Calculated properties

According to r2SCAN+rVV10, P63/mmc Mg(10-11) on Imma MgB7(010) (remark: this method failed a lab check: work of separation) has an interfacial work of separation of 2.13 J/m^2.
At the r2SCAN+rVV10 level, I4$_1$/amd TaBO$_4$(100)/Pm$\bar{3}$m TlBr(110) shows an interfacial work of separation of 0.956 J/m^2, a shortest interatomic distance across the interface of 2.44 Å and a dipole potential step across the interface of 1.01 eV.
According to r2SCAN+rVV10, I4$_1$/amd YSi$_2$(103)/C2/c LaNbO$_4$(010) (remark: this method failed a lab check: work of separation) has an interfacial work of separation of 0.67 J/m^2.
According to r2SCAN+rVV10, an In(101) coating on rock salt-structured BaO(001) (remark: this method failed its lab check) has an interfacial work of separation of 0.75 J/m^2, a work of adhesion W$_{ad}$ (at most 2γ_metal) of 0.75 J/m^2 and a contact angle of 63 °.
According to r2SCAN+rVV10, Pm$\bar{3}$m ScF$_3$(110)/I$\bar{4}$2d CuGaS$_2$(101) has an interfacial work of separation of 0.703 J/m^2, a shortest interatomic distance across the interface of 1.89 Å and a dipole potential step across the interface of 1.44 eV.
According to r2SCAN+rVV10, P6$_3$/mmc TaS$_2$(0001)/C2/c Cu$_6$Sn$_5$(110) has an interfacial work of separation of 1.10 J/m^2, a shortest interatomic distance across the interface of 2.18 Å and a contact potential of 1.72 eV.
At the r2SCAN+rVV10 level, P6$_3$/mmc Al$_5$C$_3$N(0001)/P6$_3$22 BaAl$_2$O$_4$(0001) shows an interfacial work of separation of 1.64 J/m^2, a shortest interatomic distance across the interface of 1.86 Å and a dipole potential step across the interface of 0.997 eV.
According to r2SCAN+rVV10, P$\bar{4}$m2 AlGaAs$_2$(112) [zincblende (110)]/P4$_2$/mnm SnO$_2$(100), coincidence cell 2 has an interfacial work of separation of 1.14 J/m^2, a shortest interatomic distance across the interface of 1.76 Å and a dipole potential step across the interface of -0.722 eV.
At the r2SCAN+rVV10 level, Pm-3m ScAl3(111) on P3121 GaAsO4(0001) (remark: this method failed a lab check: work of separation) shows an interfacial work of separation of 1.82 J/m^2.
At the r2SCAN+rVV10 level, an Ag(111) coating on Zr-terminated orthorhombic perovskite-structured CaZrO$_3$(010) (remark: this method failed a lab check: a work of adhesion's change between two substrates) shows an interfacial work of separation of 0.92 J/m^2, a work of adhesion W$_{ad}$ (at most 2γ_metal) of 0.92 J/m^2 and a contact angle of 105 °.
At the r2SCAN+rVV10 level, R$\bar{3}$ La$_4$Ti$_3$O$_{12}$(10$\bar{1}$4)/P2$_1$/m HfSe$_3$(001) shows an interfacial work of separation of 0.269 J/m^2, a shortest interatomic distance across the interface of 2.94 Å and a dipole potential step across the interface of 0.224 eV.
At the r2SCAN+rVV10 level, Pnma Ca2Sn(100) on Fm-3m SrSe(100) shows an interfacial work of separation of 0.633 J/m^2, a shortest interatomic distance across the interface of 2.86 Å and a dipole potential step across the interface of 0.400 eV.